Computed values

Calculations on YIr3Ga2 (space group P6mm) with r²SCAN yield a density of 12.99 g/cm³, an energy above competing phases of 13 meV/atom, a cohesive energy of 5.91 eV/atom and a states at Fermi level of 0.47 per eV per atom.
Calculations on rock-salt strontium oxide (external pressure of 9 GPa) with PET-OMAD-S (machine-learned potential) yield a longitudinal speed of sound in a polycrystal of 6.196 km/s, a transverse speed of sound in a polycrystal of 3.330 km/s and an elastic Debye temperature of 444.1 K. Experiment gives SrO (Fm-3m) at ambient pressure a longitudinal speed of sound of 5.674 km/s (300 K, Hill average of single-crystal elastic constants). Experiment gives SrO (rock salt, Fm-3m) at ambient pressure a transverse speed of sound of 3.43 km/s (single crystal, 300 K, Hill average from single-crystal constants, ultrasonic pulse) and a Debye temperature of 438.5 K (296 K, from elastic constants, Hill average of single-crystal elastic constants, ultrasonic pulse).
With HSE, we obtain for La2SiO4Se (space group Pbcm) (remark: without LO-TO splitting) a highest zone-center phonon frequency of 958 cm-1.
With PET-OMat-S (machine-learned potential), we obtain for CdZnSSe (space group P3m1) a formation energy of -0.68 eV/atom.
Calculations on molybdenum pentoxide (Mo2O5) (space group Cmmm) with GGA-PBEsol yield a density of 4.99 g/cm³ and a states at Fermi level of 0.31 per eV per atom.
Calculations on LaPtAs (space group P-6m2) with r²SCAN yield a density of 10.02 g/cm³, a cohesive energy of 5.63 eV/atom and a states at Fermi level of 0.34 per eV per atom.
Calculations on CrGe2O6 (space group P4_2/mnm) with GGA-PBE yield a density of 5.56 g/cm³, an energy above competing phases of 39 meV/atom, a cohesive energy of 5.03 eV/atom and a states at Fermi level of 0.29 per eV per atom.
Calculations on arsenic triselenide (As2Se3) (space group R-3m) with HSE yield a theoretical least direct gap of 0.81 eV. Experiment gives As2Se3 (phase not stated) a smallest direct gap of 2.0 eV (single crystal, 300 K, optical absorption).
With r²SCAN, we obtain for Ta3Ni6Si2 (space group Im-3m) a formation energy of -0.48 eV/atom.
Calculations on K4Li4Te3S (space group I4mm) with PET-OMAD-S (machine-learned potential) yield a bulk modulus of 19 GPa.
With r²SCAN+U, we obtain for NaYFe2O6 (space group P2_1) a density of 5.03 g/cm³.
Calculations on C15 ThOs2 with r²SCAN yield a formation energy of -0.25 eV/atom.
Calculations on AgAuO2 (space group P21/c) with r²SCANh yield a theoretical least direct gap of 1.88 eV, a theoretical band gap with spin-orbit coupling of 1.59 eV, a density of 9.72 g/cm³ and an energy above competing phases of -63 meV/atom.
With HSE, we obtain for Be4Te3Se (space group Pmn2_1) a net magnetic moment of 0.00 μB/atom.
Calculations on Ge2SbP3 (space group Pnma) (temperature: 300, bands: hse06, carriers: holes, doping: 19) with AMSET without the carriers' screening of phonons (r²SCAN's bands fitted to HSE06's, with spin-orbit coupling) yield a rate at which polar phonons scatter holes in the pure crystal at 300 K of 7.4 per ps and a Seebeck coefficient with 10¹⁹ holes per cm³ at 300 K by AMSET of 303 μV/K.
Calculations on SrCa3Pd (space group Pm-3m) (wavelength: 633, thickness: 10) with GGA-PBEsol yield a least plasma energy over polarisations of 3.41 eV, a reflectance at 633 nm of 64 %, a plasmonic quality −ε1/ε2 at 633 nm of 0.88, a lightness L* of 86, a redness a* of -8 and a yellowness b* of 17.